compound; symmetry; system; functional; remark; result
Ba3SrU2O9; C2; -; r2SCAN+U; -; "shear modulus G 44.2 GPa; elastic modulus 116 GPa; Poisson's ratio σ 0.32; ρ_calc 7.16 g/cm^3; hydrostatic bulk modulus 104 GPa; universal anisotropy 0.10"
rhombohedral MgZrN₂; R3̄m; nickel substituting for zirconium, at the chemical potential limit most favorable to the defect; r2SCAN with HSE06 band edges; further charges may be stable; E_form (E_F at midgap) 3.40 eV
orthorhombic V₃WRu₂; Cmmm; -; r2SCAN; -; "3d-projected local density of states at the Fermi level per eV per vanadium atom 1.20; 5d-projected local density of states at the Fermi level per eV per tungsten atom 0.17; 4d-projected local density of states at the Fermi level per eV per ruthenium atom 0.47"
non-crystalline Co–Ta–P (71 at.% Co, 18 at.% Ta and 11 at.% P); -; -; r2SCAN; a learned potential made the glass; density d 10.7 g/cm^3
tetragonal Rh₂HfIn; P4/mmm; -; r2SCAN; -; "plasma energy 4.39 eV; RMS Fermi velocity 5.61 ×10⁵ m/s; product of electrical resistivity ρ and carrier mean free path λ 14.8 ×10⁻¹⁶ Ω m²; min. plasma freq. 1.72 eV; ω_p,max 5.24 eV; product of bulk resistivity and mean free path (ρ_0λ) along the optimal axis 10.4 ×10⁻¹⁶ Ω m²"
trigonal PbHf₆Ta₂Sb₄S₂₄; P3̄1m; -; r2SCAN; -; volume per atom 27 Å³/atom
tetragonal FeGaAl; I4mm; at 8 GPa; r2SCAN; -; volume per atom 12 Å³/atom
stibioclaudetite (SbAsO₃); -; germanium substituting for arsenic, at the chemical potential limit most favorable to the defect; r2SCAN+rVV10 with HSE06 band edges; further charges may be stable; E_form (E_F at midgap) 1.51 eV
Cs2UTe4; I4/mmm; -; r2SCAN+rVV10; -; E_f -1.0 eV atom⁻¹
cubic Ti₆PdAu; Pm3̄; -; EAM (force field); -; wavenumber of the lowest-lying optical phonon at the Brillouin zone centre (negative if imaginary) 66.49 cm-1
orthorhombic UWB₄; Cmmm; biaxial ε_∥ = +2%, (001) plane; PBEsol; -; "electronic DOS in a window of about ±0.4 eV centered on the Fermi energy 0.861 states/eV per atom; near-E_F spin polarization 14.70 %; strain energy E_s 10.61 meV per atom; average in-plane stress (σ_xx + σ_yy)/2 (tensile > 0) 8.071 GPa"
SrTaO3; Imma; -; r2SCAN; -; bandgap calculated with spin–orbit coupling (SOC) 0.00 eV